Computed values

| compound | space group | functional | result |
|---|---|---|---|
| tetragonal YAu2Si2 | I4/mmm | PBEsol with spin–orbit coupling | ρ_a(300 K) 20 μΩ-cm; c-axis resistivity at room temperature 18 μΩ-cm |
| TiTaC2 | P4/mmm | r²SCAN | ρ_a(300 K) 15 μΩ-cm; c-axis resistivity at room temperature 14 μΩ-cm |
| SrNi2Si | Pmmn | r²SCAN | ρ_a(300 K) 7.9 μΩ-cm; ρ_b(300 K) 6.6 μΩ-cm; c-axis resistivity at room temperature 150 μΩ-cm |
| hexagonal Ni2ZrSb | P63/mmc | r²SCAN | ρ_a(300 K) 43 μΩ-cm; c-axis resistivity at room temperature 150 μΩ-cm |